Calculated properties

Na2Sn4O9 (P-3c1, no. 165); r2SCAN+rVV10; shear modulus: 68 GPa; Young's modulus: 175 GPa
Al2Se5 (C2/m, no. 12); r2SCAN+rVV10; shear modulus: 15.1 GPa; Young's modulus: 37.2 GPa; Poisson's ratio: 0.23; ρ: 4.27 g/cm³; bulk modulus of elasticity: 19.6 GPa; universal elastic anisotropy (AU): 2.3
Ba4HfTi3O12 (R3m, no. 160); r2SCAN; shear modulus: 88 GPa; Young's modulus: 218 GPa
Sr3GdRhO6 (R-3c, no. 167); r2SCAN; shear modulus: 64 GPa; Young's modulus: 162 GPa
Ir2B3 (C2/m, no. 12); r2SCAN; shear modulus: 69.9 GPa; Young's modulus: 191 GPa; Poisson's ratio: 0.37; ρ: 13.7 g/cm³; bulk modulus of elasticity: 242 GPa; universal elastic anisotropy (AU): 2.3
Co4Ni (I4/m, no. 87); r2SCAN; shear modulus: 86 GPa; Young's modulus: 228 GPa
RhPt6Au (P4/mmm, no. 123); r2SCAN; shear modulus: 71.3 GPa; Young's modulus: 195 GPa; Poisson's ratio: 0.37; ρ: 19.8 g/cm³; bulk modulus of elasticity: 246 GPa; universal elastic anisotropy (AU): 0.37
Sc4GeS2 (Cmcm); r2SCAN+rVV10; shear modulus: 53 GPa; Young's modulus: 135 GPa
Ti2V2C3 (C2/m, no. 12); r2SCAN; shear modulus: 157 GPa; Young's modulus: 378 GPa; Poisson's ratio: 0.21; ρ: 5.14 g/cm³; bulk modulus of elasticity: 213 GPa; universal elastic anisotropy (AU): 0.19
CuSO4 (C2/c, no. 15); r2SCAN; shear modulus: 20.1 GPa; Young's modulus: 49.1 GPa; Poisson's ratio: 0.22; ρ: 3.45 g/cm³; bulk modulus of elasticity: 26.3 GPa; universal elastic anisotropy (AU): 7.0; vs lab value: CuSO4 (chalcocyanite, Pnma): density = 3.902 g/cm³ (synthetic, from X-ray cell)
Sc2Ge2O7 (P21/m, no. 11); r2SCAN+rVV10; shear modulus: 63 GPa; Young's modulus: 161 GPa
CdCo(AsO4)(OH) (Pnma); r2SCAN+U; shear modulus: 40.7 GPa; Young's modulus: 107 GPa; Poisson's ratio: 0.32; ρ: 5.41 g/cm³; bulk modulus of elasticity: 93.0 GPa; universal elastic anisotropy (AU): 0.62